Computed values

crystal & space group & case & theory & remark & result & experiment \\
\hline
amorphous tin-germanium-tellurium-selenium (15 at.% Sn, 35 at.% Ge, 35 at.% Te and 15 at.% Se) & - & - & r2SCAN+rVV10 & a learned potential made the glass & ρ 5.56 g/cc & - \\
ClF & P21/c & - & rev-vdW-DF2 & - & mass density 2.42 g/cc; energy relative to competing phases 62 meV atom⁻¹ & - \\
amorphous Hf68Si32 oxide & - & - & r2SCAN+rVV10 & a learned potential made the glass & ρ 7.03 g/cc & - \\
amorphous germanium-selenium-sulfur (25 at.% Ge, 46 at.% Se and 29 at.% S) & - & - & r2SCAN+rVV10 & a learned potential made the glass & ρ 3.543 g/cc; modulus of elasticity 13.470 GPa; mean coordination number ⟨r⟩ 2.500; average bond length 2.309 Å; formation energy -0.159 eV/atom & - \\
Fe7Al & Im-3m & - & r²SCAN & - & mass density 7.28 g/cc; energy relative to competing phases 6 meV atom⁻¹; cohesive energy per atom 4.63 eV/atom; density of states at the Fermi energy 0.37 per eV per atom & - \\
CeAgSb2 & P4/nmm & - & r²SCAN & - & mass density 7.83 g/cc; energy relative to competing phases -74 meV atom⁻¹; cohesive energy per atom 3.78 eV/atom; density of states at the Fermi energy 0.47 per eV per atom & - \\
Ti2CN4 & Pnma & - & r2SCAN+rVV10 & - & mass density 4.11 g/cc; energy relative to competing phases 92 meV atom⁻¹; cohesive energy per atom 6.35 eV/atom & - \\
YCuIn2 & I4/mmm & - & GGA-PBEsol & - & mass density 7.65 g/cc; energy relative to competing phases 16 meV atom⁻¹; density of states at the Fermi energy 0.30 per eV per atom & - \\
MnInAl2 & P42/mnm & - & r²SCAN & - & mass density 5.07 g/cc; energy relative to competing phases 194 meV atom⁻¹; cohesive energy per atom 3.21 eV/atom; density of states at the Fermi energy 0.09 per eV per atom & - \\
Zr2CI2 & P-3m1 & - & r²SCAN & - & mass density 6.26 g/cc; energy relative to competing phases 24 meV atom⁻¹; cohesive energy per atom 5.33 eV/atom; density of states at the Fermi energy 0.14 per eV per atom & - \\
a-Si31.1Mg12.7O19.1N37.1 & - & - & r2SCAN+rVV10 & a learned potential made the glass & ρ 2.95 g/cc & - \\
zinc blende BeTe & - & -1.5% [001] uniaxial strain & r²SCAN & - & mass density 5.030 g/cc; mean nearest-neighbour distance 2.447 Å; minimum distance from Be to its nearest neighbors 2.447 Å; maximum first-shell bond length around beryllium 2.447 Å; mean strain normal to the load axis 0.430 % & unstrained BeTe (zincblende, F-43m): density = 5.09 g/cm³ (calculated density) \\